Formula  Symmetry  System  Method  Remark  Result  observed
CoCu$_3$  Pmmn  -  SevenNet-l3i5 (machine-learned potential)  not the ground state  lowest zone-center optical phonon frequency (negative if imaginary) 109.7 cm⁻¹  -
ZrMo$_2$ Laves phase  -  -  r2SCAN meta-GGA  -  calculated electronic band gap 0.00 eV  band gap = 0 eV (Laves, a metal, no gap)
AgCu$_2$TaS$_4$  P$\bar{4}$2m  -  r2SCAN meta-GGA  without LO-TO splitting  highest phonon wavenumber at q = 0 (without LO–TO splitting) 414 cm⁻¹  -
GeC$_2$Br$_2$  P$\bar{3}$m1  -  r²SCAN+D4  -  net magnetic moment μ 0.00 μB per atom  -
Ba3Pd2Au4  C2/m  -  r2SCAN meta-GGA  -  enthalpy of formation -0.74 eV per atom  -
HgCd$_2$Te$_3$  Cmc2$_1$  -  r²SCAN+rVV10 and r²SCAN  -  maximum longitudinal piezoelectric coefficient e$_{33}$* 0.09 C m⁻²; piezoelectric coefficient d$_{33}$ maximized over crystal orientation 3.1 pC/N; maximum shear piezoelectric coefficient d 7.2 pC/N; hydrostatic piezoelectric strain coefficient (magnitude) 1.1 pC/N; largest longitudinal open-circuit electric field per unit uniaxial stress 27.1 mV m/N; largest electromechanical coupling k_t² 0.1 %  -
C16H14N4O6  C2/c  -  r²SCAN+rVV10  -  density of states effective mass for electrons 4.0 m_0; effective conduction band density of states (300 K) 2e+20 cm⁻³; energy separation to the next conduction band 0.00 eV; valence-band hole effective mass 17 m_0; m$_{dh}$* 17 m_0; effective density of states for holes at T = 300 K 1.7e+21 cm⁻³  -
CoVSe$_3$  Ama2  -  r²SCAN+rVV10  -  Bader volume averaged over Co sites 12.6 Å^3; Bader volume averaged over V sites 9.9 Å^3; Bader volume averaged over Se sites 27.9 Å^3  -
Pd$_8$Te  I4/mmm  -  r²SCAN, harmonic  -  r²SCAN maximum phonon frequency ω$_{max}$ 209 cm⁻¹; min. cell-doubling phonon freq. (r2SCAN, imaginary as negative) 28 cm⁻¹; ratio of upper to lower edge energy of the lowest-energy phonon gap with the r2SCAN meta-GGA (taken as 1 if gapless) 1; one-dimensional root-mean-square displacement of tellurium at 0 K from r2SCAN 0.0412 Å; tellurium phonon band centre ω$_{av}$ (r2SCAN) 87 cm⁻¹; Te-sublattice mean force constant at the r2SCAN level 63 N/m  -
BaIn3Bi  I4mm  -  r²SCAN+rVV10  -  mean Bader effective charge Q$_B$ of Ba 1.28 e; mean Bader effective charge Q$_B$ of In -0.16 e; mean Bader effective charge Q$_B$ of Bi -0.81 e  -
Cu2NiTeO6  Ibca  -  r²SCAN+U  -  maximum local magnetic moment 1.69 μ_B; J$_s$ 0.00 T; ferromagnetic stabilization energy relative to the lowest competing magnetic order -9 meV per magnetic atom  -
BaPdF$_4$  I4/mcm  electrons  HSE06 with spin–orbit coupling  -  Seebeck coefficient S at T = 900 K and doping concentration 1e+18 cm⁻³ -768 μV K⁻¹; Seebeck coefficient S at T = 900 K and doping concentration 1e+19 cm⁻³ -569 μV K⁻¹; Seebeck coefficient S at T = 900 K and doping concentration 1e+20 cm⁻³ -371 μV K⁻¹; Seebeck coefficient S at T = 900 K and doping concentration 1e+21 cm⁻³ -177 μV K⁻¹  -
TiCo  Pm$\bar{3}$m  -3.6% uniaxial strain along [111], other dimensions held  BEEF-vdW  doubtful  highest spin magnetic moment among all atomic sites 0.898 μ_B; energy relative to the unstrained structure 15.82 meV per atom  -
Ca$_6$N$_3$HCl$_2$  P$\bar{3}$m1  -  r2SCAN meta-GGA  -  E$_{hull}$ 2 meV per atom; atomisation energy per atom 4.18 eV per atom; mass density 2.73 g/cc  -
BaCu$_2$SiS$_4$  I222  -  HSE06 hybrid DFT  -  calculated electronic band gap 2.07 eV  -
Rb$_2$S$_2$O$_3$·H$_2$O  C2/m  -  r2SCAN meta-GGA  -  mass density 3.03 g/cc  -